Cu2ScGaO4 in P-3m1 by r2SCAN + SOC (remark: The undoped crystal's own electrons and holes change the coefficient by 10 μV/K or more up to 10¹⁸ per cm³ at 900 K, and the second set's often at heavier doping and lower temperature too. Those values hang on the gap, and on giving electrons and holes the same relaxation time. r2SCAN usually makes a gap too narrow. HSE06 gives these bands a gap of 2.50 eV) -> undoped electrical conductivity over relaxation time along the a axis at 900 K 0.0045 ×10¹⁸ per Ω m s, ratio of c-axis electrical conductivity to relaxation time at 900 K without doping 0.0024 ×10¹⁸ per Ω m s
Cu2HgGeSe2S2 in Fmm2 by r2SCAN + SOC (remark: The undoped crystal's own electrons and holes change the coefficient by 10 μV/K or more up to 10¹⁸ per cm³ at 300 K, up to 10¹⁹ at 600 K and up to 10²⁰ at 900 K, and the second set's often at heavier doping and lower temperature too. Those values, of which some even have their sign reversed, hang on the gap, and on giving electrons and holes the same relaxation time. r2SCAN usually makes a gap too narrow. HSE06 gives these bands a gap of 0.81 eV) -> undoped electrical conductivity over relaxation time along the a axis at 300 K 0.031 ×10¹⁸ per Ω m s, undoped electrical conductivity over relaxation time along the a axis at 600 K 0.55 ×10¹⁸ per Ω m s, undoped electrical conductivity over relaxation time along the a axis at 900 K 1.9 ×10¹⁸ per Ω m s, intrinsic b-axis conductivity normalised by the relaxation time τ at 300 K 0.035 ×10¹⁸ per Ω m s, intrinsic b-axis conductivity normalised by the relaxation time τ at 600 K 0.60 ×10¹⁸ per Ω m s, intrinsic b-axis conductivity normalised by the relaxation time τ at 900 K 1.9 ×10¹⁸ per Ω m s
hexagonal ReB2 in P63/mmc by r2SCAN -> bulk modulus B0 355 GPa; vs experiment: bulk modulus 334 GPa
wurtzite-derived Zn2PN3, electrons by HSE06 + SOC -> thermopower S with 1e+18 carriers/cm³ at 900 K -500 uV/K, thermopower S with 1e+19 carriers/cm³ at 900 K -304 uV/K, thermopower S with 1e+20 carriers/cm³ at 900 K -130 uV/K
diamond cubic Si in Fd-3m, Ga on Si's site next to a vacancy of Si by HSE06 (remark: shallow levels aren't counted) -> highest stable charge state q_max 1 e, lowest stable charge state -1 e
single-layer BiOBr/HfSiS by r2SCAN+rVV10 -> work of separation without relaxation 0.230 J/m^2, out-of-plane spacing between the 2D layer and the electrode 3.35 Å, work function Φ of the contact 4.74 eV, VL shift on addition of the two-dimensional layer 0.0228 eV
Nb5Mn in P4/mmm by r2SCAN -> mean atomic volume 17.2 Å³/atom
MgLaGe2 in P4/mmm by optPBE-vdW -> bulk modulus B0 57 GPa
DyRh2Zn20 in Fd-3m by r2SCAN -> Fermi-level DOS projected onto Dy 5d orbitals (per eV per Dy atom) 0.65, Fermi-level DOS projected onto Rh 4d orbitals (per eV per Rh atom) 0.28, Fermi-level DOS projected onto Zn 3d orbitals (per eV per Zn atom) 0.006
ScMo26 in Im-3m, dilute Sc solute by r2SCAN -> dissolution energy of the dopant -0.14 eV, dopant ΔH_sol at saturation -0.14 eV, dopant relaxation volume 2.7 Å³, binding energy of the impurity-vacancy pair 0.10 eV
glassy La2O3–HfO2 (53.8 mol% La2O3, 46.2 mol% HfO2) by r2SCAN+rVV10 (remark: a learned potential made the glass) -> harmonic heat capacity at 100 K 0.154 J/g·K, harmonic heat capacity at 150 K 0.216 J/g·K, harmonic heat capacity at 200 K 0.260 J/g·K, harmonic heat capacity at 250 K 0.289 J/g·K, harmonic heat capacity at 300 K 0.309 J/g·K, harmonic heat capacity at 400 K 0.333 J/g·K
LaPt2In2 in I4/mmm by r2SCAN -> plasma energy 5.40 eV, root-mean-square Fermi velocity 6.19 ×10⁵ m/s, product of resistivity and mean free path 11.0 ×10⁻¹⁶ Ω m², lowest plasma frequency ωp 4.69 eV, maximum Drude plasma frequency 5.71 eV, resistivity scaling figure of merit ρλ for the best axis 9.62 ×10⁻¹⁶ Ω m²
CaYPd4Si2P2 in Pmn21, periodic 2/2 multilayer by r2SCAN -> near-Fermi-level density of states (DOS, window half-width ≈ 0.4 eV) 0.389 states/eV per atom
C3H10CaCl2N2O4 in P-1, holes by r2SCAN + SOC (remark: The holes are so heavy that they may hop rather than move in bands, which the calculation assumes) -> thermopower S with 1e+18 carriers/cm³ at 300 K 729 uV/K, thermopower S with 1e+19 carriers/cm³ at 300 K 530 uV/K, thermopower S with 1e+20 carriers/cm³ at 300 K 332 uV/K, thermopower S with 1e+21 carriers/cm³ at 300 K 134 uV/K
schafarzikite-type NiSb2O4 by r2SCAN+U -> mean free path at which the normalized cumulative κph reaches 0.5 at 300 K in r²SCAN+U BTE calculations 21.8 nm, four-phonon scattering fraction for heat-carrying modes at 300 K from the Boltzmann transport equation with r2SCAN+U 21.0 %
CrFe2Cu in I4/mmm by PBEsol+DMFT -> largest local d moment surviving at long times in the paramagnet 1.116 μ_B, maximum equal-time d-shell moment 2.128 μ_B, QP mass enhancement 2.502
CaSnSiS4 in P21/m by r2SCAN+rVV10 -> average volume of calcium atoms by Bader partitioning 13.7 Å³, average volume of tin atoms by Bader partitioning 22.9 Å³, average volume of silicon atoms by Bader partitioning 5.4 Å³, average volume of sulfur atoms by Bader partitioning 29.5 Å³
Zr2AlSi2 in Immm by r2SCAN -> shear elastic modulus 85.7 GPa, elastic modulus (E) 214 GPa, transverse contraction ratio 0.25, crystal density 5.14 g/cm³, incompressibility K 139 GPa, universal anisotropy 0.40
TaAu in P4/nmm by BLYP (remark: doubtful: it relaxed to a cell whose proportions differ from the given one's by over 8%) -> heat of formation -0.07 eV/atom
Sc4SeS2 in R-3m, dilute Bi solute by r2SCAN (remark: it replaces Se; with a chemical potential of -3.82 eV for the replaced atom) -> heat of solution with respect to the pure elemental solute -1.03 eV
LaYNi4 in F-43m by r2SCAN -> number of 3d electrons per nickel atom in filled states 8.8, occupied Ni 3d band center relative to the Fermi level -1.88 eV
BS2 (boron disulfide) in P21/c by r2SCAN -> average electronic contribution to the dielectric constant 4.30, isotropic average of the static dielectric tensor 4.6, mean polar phonon frequency 94 meV, mean phonon energy 51 meV
GdYO2Se in P3m1 by r2SCAN -> number of 5d electrons per gadolinium atom in filled states 1.4, DOS-weighted average of E − E_VBM over occupied Gd 5d states -3.38 eV, number of 4f electrons per gadolinium atom in filled states 7.1, DOS-weighted average of E − E_VBM over occupied Gd 4f states -3.78 eV, number of 4d electrons per yttrium atom in filled states 1.4, DOS-weighted average of E − E_VBM over occupied Y 4d states -3.33 eV
CaIrP in I41md by r2SCAN -> energy width ΔE of the hyperbolic window 0.00 eV, ⟨ε2^inter⟩ (800–2500 nm) 32